First-principles data

| crystal | space group | system | method | remark | result | experiment |
|---|---|---|---|---|---|---|
| alpha-O | - | (100) plane strained biaxially by -4.5% | HSE06+D3(BJ) | - | theoretical bandgap 3.91 eV | - |
| C₆H₁₆In₂N₂Se₅ | C2/c, #15 | - | r²SCAN+rVV10 | - | nitrogen electric field gradient (V_zz) 1.31 ×10²¹ V/m²; electric field gradient asymmetry η at the nitrogen nucleus 0.26; N NQCC (absolute value) 0.647 MHz; highest NQR transition frequency for N 0.528 MHz; indium electric field gradient (V_zz) -4.17 ×10²¹ V/m²; electric field gradient asymmetry η at the indium nucleus 0.46 | - |
| C15 NbCo₂ | Fd3̄m, #227 | - | DFT (r2SCAN) | - | single-axis rms displacement u_rms (Nb, 298 K) 0.075 Å; single-axis rms displacement u_rms (Co, 298 K) 0.064 Å | - |
| Fe–Co–B amorphous alloy (43 at.% Fe, 32 at.% Co and 25 at.% B) | - | - | DFT (r2SCAN) | a learned potential made the glass | harmonic vibrational heat capacity per unit mass at 100 K 0.227 kJ/(kg K); harmonic vibrational heat capacity per unit mass at 150 K 0.331 kJ/(kg K); harmonic vibrational heat capacity per unit mass at 200 K 0.396 kJ/(kg K); harmonic vibrational heat capacity per unit mass at 250 K 0.438 kJ/(kg K); harmonic vibrational heat capacity per unit mass at room temperature 0.466 kJ/(kg K); harmonic vibrational heat capacity per unit mass at 400 K 0.498 kJ/(kg K) | - |
| VPO₂F₆ | P1, #1 | - | r²SCAN+rVV10 | - | D_calc 3.11 g cm⁻³; formation energy with respect to competing phases 53 meV per atom; cohesion energy 4.66 eV/atom | - |
| baddeleyite-type HfO₂ | - | indium–tantalum complex (In_Hf–Ta_Hf) | hybrid DFT (HSE06) | the host may rearrange around In_Hf(+1) | binding energy E_b (Fermi level at the host's own trapped hole's level, energy released on pairing) -0.16 eV | - |
| K2Cu2GeS4 | P2/c | - | DFT (r2SCAN) | - | C11 55.0 GPa; C12 25.2 GPa; C13 24.0 GPa; C22 57.4 GPa; C23 34.0 GPa; C33 59.0 GPa | - |
| YTi₂Ir₂ | I4/mmm, #139 | - | DFT (r2SCAN) | - | bulk modulus K 156 GPa | - |
| V3FeRh4 | Pmc21 | - | DFT (r2SCAN) | - | average Bader charge of V 1.13 e; average Bader charge of Fe 0.46 e; average Bader charge of Rh -0.96 e | - |
| a-SiYON (29.3 at.% Si, 9.8 at.% Y, 36.6 at.% O and 24.4 at.% N) | - | - | r²SCAN+rVV10 | a learned potential made the glass; this method failed its lab check; its conductivities tend to be low | κ_AF at 100 K 0.384 W/m-K; κ_AF at 150 K 0.555 W/m-K; κ_AF at 200 K 0.681 W/m-K; κ_AF at 250 K 0.775 W/m-K; κ_AF at 400 K 0.941 W/m-K; κ_AF at 500 K 1.00 W/m-K | - |
| diamond cubic Sn | - | - | HSE06+D3 | - | C33 75.5 GPa; C44 36.6 GPa; C66 36.6 GPa | C44 36.2 GPa (gray tin, 300 K) |
| Mg₅Pd₂AuIn₂ | P4/mbm, #127 | - | DFT (r2SCAN) | - | atomic volume 19.7 Å3/atom | - |